Crystal; Space group; Case; Method; Remark; Result; observed
Pb₂Cu₁₀O₄(SeO₃)₄Cl₇; Cm, no. 8; -; r2SCAN+rVV10; -; "electron density-of-states effective mass 2.8 m0; effective DOS Nc (T = 300 K) 1.2e+20 cm⁻³; gap to the next-higher conduction band in the same spin channel 0.09 eV; absolute energy difference between the majority- and minority-spin conduction band edges 0.13 eV; effective mass of holes 4.0 m0; hole DOS effective mass 3.9 m0"; -
BiCdInBr₆; P3̄1c, no. 163; -; r2SCAN+rVV10; -; "calculated minimum direct band gap 2.62 eV; calculated band gap with SOC 1.56 eV"; -
Co₃P₆O₂₀; C222₁, no. 20; -; HSE06 hybrid DFT; -; "largest absolute integrated magnetization in any Co atomic sphere 3.35 μ_B; largest absolute integrated magnetization in any O atomic sphere 0.19 μ_B"; -
Ba4GaIr2O10; Cmc21; -; r2SCAN meta-GGA; -; "EFG Vzz (Ga) -4.49 ×10²¹ V/m²; (Vxx − Vyy)/Vzz at the Ga site 0.26; magnitude of the Ga quadrupole coupling constant 18.6 MHz; highest nuclear quadrupole resonance frequency of gallium 9.39 MHz"; -
CsNaFe₂Br₈; P1̄, no. 2; -; r2SCAN+U+rVV10; -; valence-band separation Ev1 − Ev2 within the VBM spin channel 0.03 eV; -
HgSe (mercury selenide); Pnma, no. 62; -; r2SCAN+rVV10; -; "Pugh ratio (K/G) 3.33; longitudinal sound velocity 2.04 km s⁻¹; transverse speed of sound 0.95 km s⁻¹; mean acoustic wave velocity 1.07 km s⁻¹; Debye temperature 105 K; theoretical minimum κL 0.24 W m⁻¹ K⁻¹"; HgSe (F-43m): Debye temperature 151 K
Mg2ScCr3Se8; R-3m; at 600 K; r2SCAN meta-GGA; -; "κL 4.4 W m⁻¹ K⁻¹; isotopically pure lattice thermal conductivity 4.5 W m⁻¹ K⁻¹; phonon thermal conductivity κph in grains of size 100 nm 2.7 W m⁻¹ K⁻¹; lattice contribution to the thermal diffusivity 2.5 mm²/s; ρc_v 1.79 MJ/(m³ K); mode-heat-capacity-weighted average anharmonic linewidth as a percentage of frequency 1.8"; -
FeCrTe₄; P2/m, no. 10; -; r2SCAN+rVV10; -; calculated band gap with SOC 0.00 eV; -
zinc-blende ZnSe; F4̄3m, no. 216; Cu substitutional on Zn (Cu_Zn); HSE06 hybrid DFT; further charges may be stable; luminescence band width at 300 K for capture of an electron by the defect with charge 0 0.24 eV; -
Ba₃Y₂O₆(101) slab; I4/mmm, no. 139; outermost layer O, subsurface Y, from the bulk band edges; HSE06 hybrid DFT; -; CBM depth below vacuum 0.62 eV; -
MgPd₂Au; P4/mmm, no. 123; -; r2SCAN meta-GGA; -; "ε2^inter(0.5 eV) 23; ε2^inter(0.75 eV) 19; ε2^inter(1 eV) 12; ε2^inter(1.25 eV) 14; ε2^inter(1.5 eV) 17; ε2^inter(2 eV) 22"; -
KTl2BrF2; P21/m; -; r2SCAN+rVV10 shifted to the HSE06 gap; -; "refractive index (589 nm, 32° from c) 2.01; b-axis refractive index at 589 nm 2.07; refractive index at 589 nm in a direction 48° from the a axis 2.17"; -
BaCaCuZn4Ge3; P-4m2; +1.5% biaxial strain in the (001) plane; DFT (PBEsol); -; "DOS within ~0.4 eV of EF 0.335 states/eV per atom; energy difference ΔE with respect to the unstrained lattice 2.500 meV per atom; mean in-plane stress σ∥ (positive = tensile) 1.343 GPa"; -
CaPbCl₄; P4/mmm, no. 123; -; r2SCAN meta-GGA; -; "lowest optical-branch frequency at the BZ center (negative for an imaginary mode) 34.99 cm^-1; one-third of the trace of the high-frequency dielectric tensor 3.621; orientationally averaged refractive index in the long-wavelength limit 1.903; optical anisotropy Δn (ne − no) -0.009"; -
FrAgCuPo2; I-4m2; -; HSE06 hybrid DFT; -; lowest optical-branch frequency at the BZ center (negative for an imaginary mode) 31.44 cm^-1; -
MgRh₇; Fm3̄m, no. 225; -; r2SCAN meta-GGA; -; "occupation n_4d per Rh atom 8.2; band center ε_4d − EF of occupied Rh states -2.82 eV"; -
LaZnAsSe; R3̄m, no. 166; evaluated at temperature T = 300 K; r2SCAN+rVV10; -; "κL 2.5 W m⁻¹ K⁻¹; isotopically pure lattice thermal conductivity 2.5 W m⁻¹ K⁻¹; phonon thermal conductivity κph in grains of size 100 nm 1.7 W m⁻¹ K⁻¹; lattice contribution to the thermal diffusivity 1.7 mm²/s; ρc_v 1.51 MJ/(m³ K); mode-heat-capacity-weighted average anharmonic linewidth as a percentage of frequency 2.3"; -
C₈H₆CrS₄; P1̄, no. 2; -; r2SCAN+rVV10; -; "density 1.682 g/cc; mean nearest-neighbor separation 1.320 Å; lattice constant a 6.964 Å; unit-cell edge length b 7.343 Å; average distance from the S site to its first coordination shell 1.556 Å"; -
non-crystalline lanthanum hafnium aluminum oxide (La₀.₅₉Hf₀.₂₉Al₀.₁₂O₁.₆₄₅); -; -; r2SCAN with HSE06's shift; a learned potential made the glass; "calculated E_Tauc 5.389 eV; refractive index n at λ = 633 nm 2.035"; -
Ti₂MoSi₂; C2/m, no. 12; -; DFT (PBEsol); -; "DOS within ~0.2 eV of EF 0.920 states/eV per atom; intraband plasma frequency ωp (isotropic average) 3.756 eV; direction-averaged ρλ 11.21 10⁻¹⁶ Ω m²"; -
Ni2Pt3Ag; P4/mmm; -; r2SCAN meta-GGA; metallic, and in good metals electrons carry most of the heat; "Pugh ratio (K/G) 2.80; longitudinal sound velocity 4.35 km s⁻¹; transverse speed of sound 2.14 km s⁻¹; mean acoustic wave velocity 2.40 km s⁻¹; Debye temperature 296 K; theoretical minimum κL 0.82 W m⁻¹ K⁻¹"; -
Cs(NH₃)NH₂; Pnma, no. 62; -; r2SCAN meta-GGA; -; "root mean square displacement (RMSD) of Cs along the crystallographic a axis at 298 K 0.195 Å; RMS atomic displacement (Cs, b axis, 298 K) 0.192 Å; 298 K rms displacement ⟨u_c²⟩^(1/2) of cesium atoms 0.179 Å; root mean square displacement (RMSD) of N along the crystallographic a axis at 298 K 0.205 Å; RMS atomic displacement (N, b axis, 298 K) 0.191 Å; 298 K rms displacement ⟨u_c²⟩^(1/2) of nitrogen atoms 0.184 Å"; -
LiCd₂GaS₄; I4̄2m, no. 121; biaxial ε∥ = -1.5%, (001) plane; HSE06 hybrid DFT; without LO-TO splitting; highest Γ-point phonon frequency 345 cm^-1; -
Y₇CoCl₁₂; R3̄, no. 148; -; r2SCAN+rVV10 shifted to the HSE06 gap; -; "no(589 nm) 1.62; index of refraction along c at a wavelength of 589 nm 1.93"; -
Ba₂FeInO₆; Fm3̄m, no. 225; -; HSE06 hybrid DFT; "not the ground state; without LO-TO splitting"; highest Γ-point phonon frequency 682 cm^-1; -
AuInSTe; I2₁2₁2₁, no. 24; -; HSE06 hybrid DFT; -; calculated lowest direct bandgap 0.198 eV; -
Mn₃N; P6₃22, no. 182; -; r2SCAN meta-GGA; -; "d ln M/d ln V 0.91; bulk modulus 91.6 GPa"; -
La₂AgZn₇; P4̄m2, no. 115; -; r2SCAN meta-GGA; -; "volume-normalized absorption cross section of a small nanosphere in water (400–700 nm) 26 μm²/μm³; volume-normalized absorption cross section of a small nanosphere in water (700–1350 nm) 4.4 μm²/μm³"; -
kesterite CZTS; -; [001] axis strained uniaxially by +2%; HSE12s; -; "calculated lowest direct bandgap 1.752 eV; energy difference ΔE with respect to the unstrained lattice 1.326 meV per atom; σ_uniaxial (tensile > 0) 1.067 GPa"; -
GdBrCl₂; C2/m, no. 12; -; r2SCAN+rVV10; -; "electron density-of-states effective mass 47 m0; effective DOS Nc (T = 300 K) 8e+21 cm⁻³; gap to the next-higher conduction band in the same spin channel 0.03 eV; effective mass of holes 1.6 m0; in-plane mh* 2.2 m0; hole DOS effective mass 2.1 m0"; -
In₂Ga₂AsP₃; C2, no. 5; -; HSE06 hybrid DFT; -; cell volume per atom 23.5 Å3/atom; -
NaP3O8; C2/m; -; r2SCAN meta-GGA; -; "electron density-of-states effective mass 0.84 m0; effective DOS Nc (T = 300 K) 1.9e+19 cm⁻³; energy difference between the first and second conduction bands 1.74 eV; effective mass of holes 1.7 m0; hole DOS effective mass 2.4 m0; effective density of states in the valence band at 300 K 9.2e+19 cm⁻³"; -